{"compound": "GaPd4Ba2Sb3", "space_group": "P-4m2", "system": "neutral Ga(Sb) defect (4-fold site), 30-atom supercell, referenced to the pure elements", "method": "BEEF-vdW", "remark": "doubtful: it includes the strain energy of another functional's geometry", "formation energy [eV]": 0.14}
{"compound": "Sn3Ti2S7Se3", "space_group": "P3m1", "method": "r²SCAN+D3(BJ)", "formation energy [eV per atom]": -0.90}
{"compound": "Zn2Pd2Ca", "space_group": "I4/mmm", "method": "PBEsol", "lowest optical phonon at the zone centre (negative if imaginary) [cm⁻¹]": 74.87, "resistivity from phonons at 300 K (in the basal plane) [μΩ cm]": 8.706, "resistivity from phonons at 300 K (along c) [μΩ cm]": 14.22, "electron-phonon coupling constant λ": 0.254, "electrons' mean free path at 300 K [nm]": 14.66}
{"compound": "ScPdSb(100) covered by BaHfN2(001)", "method": "r²SCAN+rVV10", "work of separation [J/m²]": 0.80, "shortest distance across [Å]": 2.12, "interface dipole [eV]": -2.02}